Computed values

tetragonal Ti3ZnIn2 (P4/mmm, tetragonal) was studied in HSE12s, where its unit cell volume equals 106.8 Å³ and its number of atoms in the cell equals 6.
monoclinic ScTaFeGe2 (C2/m, monoclinic) was studied in GGA-PBEsol, where its unit cell volume (Z = 4) equals 308.0 Å³.
BaYCo2O5 (P4/mmm) was studied in r2SCAN+U, where its unit cell volume equals 113.3 Å³, its number of atoms in the cell equals 9 and its volume per atom equals 12.59 Å³.
Within r2SCAN meta-GGA, EuGa2H2 (P-3m1) is found to have a unit cell volume of 73.30 Å³ and a number of formula units Z of 1.
Within BEEF-vdW, triclinic SnPb5C4Ge2 (P1, triclinic) is found to have a unit cell volume (Z = 1) of 281.7 Å³.
tetragonal Ag2GaAlO4 (I-4, tetragonal) was studied in MACE-MPA-0 (machine-learned potential), where its unit cell volume (16 atoms) equals 219.3 Å³.
tetragonal Ca4Ir2InGaN2 (I4/mmm, tetragonal) was studied in HISS, where its unit cell volume equals 389.2 Å³, its number of atoms in the cell equals 20 and its volume per atom equals 19.46 Å³.
orthorhombic Zn4Se3Te (Amm2, orthorhombic) was studied in PET-MAD-S 1.6 (machine-learned potential), where its unit cell volume equals 386.4 Å³, its number of atoms in the cell equals 16 and its volume per atom equals 24.15 Å³.
Within r2SCAN meta-GGA, cubic La3GeN (Pm-3m, cubic) is found to have a unit cell volume (5 atoms) of 126.9 Å³ and a volume per atom of 25.37 Å³.
orthorhombic BAl2N3 (Immm, orthorhombic) was studied in GGA-PBEsol, where its unit cell volume equals 88.60 Å³, its number of atoms in the cell equals 12 and its volume per atom equals 7.384 Å³.
Within HSE06 hybrid DFT, GaN (P3m1) is found to have a unit cell volume (Z = 4) of 93.60 Å³.
trigonal CaZn2As2 (P-3m1, trigonal) was studied in r2SCAN+rVV10, where its unit cell volume equals 102.7 Å³, its number of atoms in the cell equals 5 and its volume per atom equals 20.53 Å³.
monoclinic In8P5As3 (Pm, monoclinic) was studied in GGA-PBE, where its unit cell volume equals 440.8 Å³, its number of atoms in the cell equals 16 and its volume per atom equals 27.55 Å³.
Within PET-OMAD-S (machine-learned potential), tetragonal KSr2NSe (P4/mmm, tetragonal) is found to have a unit cell volume of 130.5 Å³ and a number of atoms in the cell of 5.
rhombohedral Hg4InAsSe4 (R3m, rhombohedral) was studied in r2SCAN+rVV10, where its unit cell volume (hexagonal axes, Z = 3) equals 864.3 Å³.
Within GAM, tetragonal MgPd5Zn2 (I4/mmm, tetragonal) is found to have a unit cell volume (Z = 2) of 250.8 Å³.